First-principles data

formula  space group  case  functional  midgap formation energy [eV]
Pb(OH)Cl  C2/m  Cl vacancy, in the growth that favours it most  r²SCAN+rVV10 with HSE06 band edges  0.54